First-principles data

## C10H12F6NO2P (P-1, No. 2)
r2SCAN+rVV10 results
field gradient Vzz (P): -0.95 ×10²¹ V/m²
field gradient's asymmetry (P): 0.07
field gradient Vzz (N): -2.97 ×10²¹ V/m²
field gradient's asymmetry (N): 0.40
quadrupole coupling size (N): 1.47 MHz
highest NQR line (N): 1.25 MHz

## Rb2Ga2P2S9 (Pmn21)
r2SCAN+rVV10 results
shear modulus: 7.8 GPa
Young's modulus: 20.4 GPa
Poisson ratio: 0.32
density: 2.72 g/cm³
hydrostatic bulk modulus: 17.6 GPa
universal anisotropy index: 3.4

## LuV2O6 (P-1, No. 2)
r2SCAN+U results
bulk over shear modulus: 1.63
longitudinal sound speed: 5.83 km/s
transverse sound speed: 3.39 km/s
mean sound speed: 3.76 km/s
Debye temperature: 494 K
minimum lattice thermal conductivity: 1.4 W/(m K)

## NaMgBr3 (P-6c2, No. 188)
HSE06 hybrid DFT results
calculated band gap: 5.43 eV

## Y4AsP2Se (P2/m, No. 10), biaxially strained by +1.5% in the (001) plane
PET-OMat-S (machine-learned potential) results
energy relative to the unstrained cell: 4.576 meV/atom
mean in-plane stress, positive in tension: 2.049 GPa

## K3Pu2SbTe6 (C2/m, No. 12)
r2SCAN+rVV10 results
calculated least direct gap: 0.74 eV
calculated band gap with spin-orbit coupling: 0.70 eV

## SrPd2As2 (I4/mmm, No. 139)
r2SCAN meta-GGA results
width of hyperbolic range: 0.00 eV
mean interband ε2 from 800 to 2500 nm: 21

## BaFeO4 (Pnma)
HSE06 hybrid DFT results
calculated band gap: 3.27 eV